Simulation summary

Compound  Symmetry  Functional  Result
Sc2Mo2AlC2Cl  P63/mmc  DFT (PBEsol)  volume of the conventional unit cell (Z = 2) 221.1 Å³
SnKAs  P63mc, no. 186  DFT (r2SCAN)  volume of the conventional unit cell 190.3 Å³; number of atoms in the cell 6; volume per atom 31.71 Å³